Within r2SCAN+rVV10 with HSE06 band edges, a Pd(111) contact to 1L-WSi2N4 (remark: this method failed a lab check: a barrier's change between two contacts, against spectra) is found to have a Schottky barrier height for electrons of 1.32 eV and a Schottky barrier height for holes of 1.38 eV.